Computed values

- YAlO₃ (No. 11): DFT-LDA (remark: doubtful) hole mass (harmonic mean over directions) 1.952 m_e
- Ba2Ag2Cu2SeS3 (Cm): r2SCAN+SOC hole mass (harmonic mean over directions) 0.677 m_e